Calculated properties

Q: What does r2SCAN meta-GGA give for ZrTa3C4 [Pm-3m]?
A: The volume of the conventional unit cell (8 atoms) is 92.16 Å³.

Q: What does DFT (PBE) give for LaScAl2O6 [R3]?
A: The cell volume V (hexagonal axes) is 322.3 Å³ and the number of atoms in the cell is 30.

Q: What does HSE06 hybrid DFT give for MgIn2GeP4 [I-42m]?
A: The cell volume V (16 atoms) is 381.3 Å³ and the volume per atom is 23.83 Å³.

Q: What does r2SCAN meta-GGA give for Na2Rh12Ge7 [P-6]?
A: The unit cell volume is 323.6 Å³ and the number of atoms in the cell is 21.

Q: What does HSE06 hybrid DFT give for OsRuFe2P4 [Pm] (remark: doubtful)?
A: The cell volume V is 97.48 Å³ and the number of formula units Z is 1.

Task: estimate the r2SCAN+rVV10 result for ordered Cs0.5K0.5P [P212121].
Answer: volume of the conventional unit cell 501.4 Å³ and number of atoms in the cell 16

Task: estimate the r2SCAN meta-GGA result for SrCu3Al5 [Cmcm].
Answer: unit cell volume 635.8 Å³ and number of atoms in the cell 36

Task: estimate the DFT (PBE) result for ordered Hf0.5Ti0.5SnO4 [Imm2].
Answer: volume of the unit cell (24 atoms) 292.2 Å³